Calculations on Mn3CuAl4 (I4/mmm) with r2SCAN yield a unit cell volume of 217.0 Å³ and a number of formula units Z of 2.
Calculations on Sc2S2Se (I-4m2) with PBEsol yield a unit cell volume of 235.2 Å³ and a number of atoms in the cell of 10.
Calculations on cubic lead nickel tungstate (#225) with r2SCAN yield a unit cell volume (40 atoms) of 501.8 Å³ and a volume per atom of 12.55 Å³.
With r2SCAN, we obtain for orthorhombic ScGa<sub>3</sub>Al<sub>2</sub> (#65) a unit cell volume (12 atoms) of 201.7 Å³ and a volume per atom of 16.81 Å³.
Calculations on trigonal plutonium(III) oxysulfide (#164) with r2SCAN yield a unit cell volume (Z = 1) of 88.63 Å³ and a volume per atom of 17.73 Å³.
Calculations on monoclinic In<sub>24</sub>WAs<sub>7</sub>Te<sub>24</sub> (#8) with r²SCAN+rVV10 yield a unit cell volume (Z = 2) of 3696 Å³ and a volume per atom of 33.00 Å³.
With EAM (force field), we obtain for CoPtCu3 (Cm) a unit cell volume of 121.1 Å³ and a number of formula units Z of 2.
Calculations on tetragonal stannic oxide (#87) with PBEsol yield a unit cell volume (Z = 8) of 365.8 Å³.
With PET-MAD-S 1.6 (machine-learned potential), we obtain for cubic niobium metal (#229) a unit cell volume (2 atoms) of 36.45 Å³ and a volume per atom of 18.22 Å³.
Calculations on rhombohedral Pb<sub>4</sub>STe<sub>3</sub> (#166) with GFN1-xTB (tight binding) yield a unit cell volume (hexagonal axes) of 1352 Å³, a number of formula units Z of 6 and a volume per atom of 28.17 Å³.
Calculations on monoclinic Ca<sub>2</sub>ZnGa<sub>6</sub> (#12) with r2SCAN yield a unit cell volume of 353.6 Å³ and a number of formula units Z of 2.
Calculations on EuSiF6 (R-3m) with r²SCAN+rVV10 yield a unit cell volume (hexagonal axes) of 275.8 Å³, a number of formula units Z of 3 and a volume per atom of 11.49 Å³.